First-principles data

r2SCAN run on Pr₃Ni₃Sb₄ [I-43d], (110) slab finished: r2SCAN energy change on adsorption of CH₄ without dissociation = -0.27 eV